Computed values

compound  space group  functional  result
BaCaO6Zr2  Pmm2  MACE-MPA-0 (machine-learned potential)  volume of the conventional unit cell 150.7 Å³; number of formula units Z 1; volume per atom 15.07 Å³
CoIn4NiY2  Amm2  AM05  volume of the conventional unit cell 319.8 Å³; number of atoms in the cell 16
AlBaNbO6Ra  F-43m  r²SCAN  volume of the conventional unit cell 519.2 Å³; number of formula units Z 4; volume per atom 12.98 Å³
Co8MoNi  P3m1  EAM (force field)  volume of the conventional unit cell 117.1 Å³; number of formula units Z 1
O4STe  Ima2  GGA-PBEsol  volume of the conventional unit cell 358.5 Å³; number of atoms in the cell 24; volume per atom 14.94 Å³
rock-salt tin telluride  -  rMS-RPBEl  volume of the conventional unit cell 256.9 Å³; number of formula units Z 4
Ga2AlAsSb2  P3m1  MS-PBEl  volume of the conventional unit cell 164.9 Å³; number of atoms in the cell 6
Cs2F6KSc  Fm-3m  r²SCAN  volume of the conventional unit cell (40 atoms) 772.4 Å³; volume per atom 19.31 Å³